r2SCAN+rVV10 predicts that copper(I) chloride (Fm-3m, #225) has an enthalpy of formation of -0.47 eV/atom. Measurements on CuCl (F-43m) find a formation enthalpy of -134 kJ/mol (298.15 K).
DFT-r2SCAN gives SrAc2P2 (P4/nmm, #129) an atomic volume of 36.7 Å3/atom.
DFT-r2SCAN gives half-Heusler LuNiSb (F-43m) an incompressibility of 106 GPa.
rVV10 gives L10 PdAu an atomic volume of 17.1 Å3/atom.